Simulation summary

## tetragonal GaOScY2 (P4/mmm, no. 123)
r2SCAN results
reflectance at 450 nm: 52 %
reflectance at 550 nm: 58 %
reflectance at 633 nm: 60 %
reflectance at 650 nm: 59 %